First-principles data

Ca2ZnP2 (Cmc21), holes
functional: HSE06 + SOC
highest power factor normalised by the relaxation time at 300 K: 7.1 ×10¹⁰ W/(m K² s)
highest power factor normalised by the relaxation time at 600 K: 23 ×10¹⁰ W/(m K² s)
highest power factor normalised by the relaxation time at 900 K: 41 ×10¹⁰ W/(m K² s)

C₆H₄ClNO₃ (P2₁/c)
functional: r2SCAN+rVV10
effective mass of holes in the [101̄] direction: 1.9 m0
effective hole mass along a direction tilted 21° from the normal to the b–c plane: 4.5 m0
hole effective mass along b: 15 m0

AgS₂O₆F₂ (P2₁/c)
functional: r2SCAN shifted to the HSE06 gap
refractive index extrapolated to infinite wavelength: 1.77
high-frequency dielectric constant ε_∞: 3.12
n at 589 nm: 1.99
long-wavelength Δn: 0.156
birefringence at a wavelength of 589 nm: 0.287
photon energy at which the direct absorption coefficient reaches 1 μm⁻¹: 2.33 eV

La2CuAl3 (P3m1)
functional: MACE-MPA-0 (machine-learned potential)
lowest zone-center optical phonon frequency (negative if imaginary): 37.75 cm^-1

NiZnAl₄ (I4₁/amd)
functional: isotropic Eliashberg theory in r2SCAN
superconducting transition temperature from isotropic Eliashberg theory: 0.0 K

BaSeS₂ (P4̄2₁m), electrons
functional: HSE06 + SOC
thermoelectric power (TEP) at 900 K with doping of 1e+18 per cubic centimetre: -638 μV K⁻¹
thermoelectric power (TEP) at 900 K with doping of 1e+19 per cubic centimetre: -441 μV K⁻¹
thermoelectric power (TEP) at 900 K with doping of 1e+20 per cubic centimetre: -257 μV K⁻¹
thermoelectric power (TEP) at 900 K with doping of 1e+21 per cubic centimetre: -128 μV K⁻¹

hexagonal LiO (P6₃/mmc), shear strain of +1.5% between the [0001] and [112̄0] directions
functional: HSE06+BSE
lowest direct exciton binding energy: 2.555 eV
energy of the first bright exciton: 3.627 eV

Sr2IrCd (Cm), +1.5% biaxial strain in the (001) plane
functional: r2SCAN meta-GGA
computed E_g: 0.00 eV

SiSe₂ (I4̄2d), at a temperature of 300 K
functional: r2SCAN+rVV10
phonon frequency at which cumulative κ_lat reaches 50% of the total: 51 cm^-1
phonon frequency at which cumulative κ_lat reaches 90% of the total: 129 cm^-1

NbN₂F₅ (Imm2)
functional: r2SCAN+rVV10
abs(C_Q) for N: 5.61 MHz
maximum nitrogen nuclear quadrupole resonance (NQR) frequency: 4.23 MHz

NaNdSe2 (R-3m), (10-11) surface, ending in half a plane of Na over Se
functional: r2SCAN+rVV10
change in distance of the outermost Na atoms from the slab midplane on relaxation: -0.32 angstrom

Zr₃RhCu₂ (P4/mmm)
functional: r2SCAN meta-GGA
volume per atom: 17.4 Å^3/atom